NaGaGe [P63/mmc]
functional: DFT-PBEsol
polycrystalline shear modulus in the Voigt-Reuss-Hill approximation: 23.76 GPa
Hill-averaged Young's modulus: 57.88 GPa
C<sub>11</sub>: 133.1 GPa
C<sub>12</sub>: 36.96 GPa
C<sub>13</sub>: 5.98 GPa